DFT results

LiCeSn2 (space group Cmcm), (001) surface, 6.8 Å film by GGA-PBEsol => net magnetic moment μ 0.15 μ_B/atom
Li4NpO5 (space group I4/m) by r2SCAN meta-GGA => net magnetic moment μ 0.00 μ_B/atom
CsPbPuCl6 (space group P1) by r2SCAN+rVV10 => net magnetic moment μ 0.56 μ_B/atom
NiCd$_{2}$Zn$_{3}$O$_{6}$ (space group No. 146) by GGA-PBEsol => net magnetic moment μ 0.17 μ_B/atom
Fe3GaAs2 (space group R-3m) by r2SCAN meta-GGA (remark: the magnetic order is undecided) => net magnetic moment μ 1.26 μ_B/atom
cubic LaTiO$_{3}$ by r2SCAN+U => net magnetic moment μ 0.19 μ_B/atom; vs observed: LaTiO3 (phase not stated): saturation moment per atom 0.0014 μB (4.2 K, weak ferromagnet)
Tl2MnSiSe4 (space group I-42m) by r2SCAN+rVV10 => net magnetic moment μ 0.00 μ_B/atom
TaAu2 (space group P4/nmm) by r2SCAN meta-GGA => net magnetic moment μ 0.00 μ_B/atom
Rb$_{3}$Cu$_{2}$PuCl$_{9}$ (space group No. 12) by r2SCAN+rVV10 => net magnetic moment μ 0.27 μ_B/atom
ScCo2Al (space group Fm-3m) by r2SCAN meta-GGA (remark: the magnetic order is undecided) => net magnetic moment μ 0.00 μ_B/atom
TlNpH$_{2}$Cl$_{8}$ (space group No. 2) by r2SCAN+rVV10 => net magnetic moment μ 0.00 μ_B/atom
FePbO$_{3}$ (space group No. 148) by r2SCAN meta-GGA => net magnetic moment μ 0.80 μ_B/atom
NbRuFe$_{4}$ (space group No. 216) by TM => net magnetic moment μ 1.18 μ_B/atom
Sc3Cu4 (space group I4/mmm), -1.6% biaxial strain in the (001) plane by r2SCAN meta-GGA => net magnetic moment μ 0.15 μ_B/atom
CoAl$_{2}$O$_{4}$ spinel by r2SCAN+rVV10 => net magnetic moment μ 0.00 μ_B/atom
Ni$_{3}$IrO$_{5}$ (space group No. 15) by r2SCAN+U (remark: the magnetic order is undecided) => net magnetic moment μ 0.11 μ_B/atom
PbPa$_{2}$NpO$_{8}$ (space group No. 119) by r2SCAN meta-GGA => net magnetic moment μ 0.25 μ_B/atom
YCu$_{3}$Ti$_{4}$O$_{12}$ (space group No. 204) by r2SCAN meta-GGA (remark: the magnetic order is undecided) => net magnetic moment μ 0.10 μ_B/atom
La$_{2}$YPt (space group No. 62) by r2SCAN meta-GGA => net magnetic moment μ 0.10 μ_B/atom
A15 Ti$_{3}$Ir by rev-vdW-DF2 => net magnetic moment μ 0.00 μ_B/atom
Fe2CoRhN (space group P4/mmm) by r2SCAN meta-GGA => net magnetic moment μ 1.70 μ_B/atom
Fe$_{5}$Ga (space group No. 12), +2.4% strain applied along the [010] axis by HSE06 hybrid DFT => net magnetic moment μ 2.34 μ_B/atom
Hf$_{2}$TiCrN$_{4}$ (space group No. 25), +1.6% (100) biaxial strain by HSE06 hybrid DFT => net magnetic moment μ 0.38 μ_B/atom
Eu$_{6}$TaO$_{12}$ (space group No. 148) by r2SCAN meta-GGA => net magnetic moment μ 1.84 μ_B/atom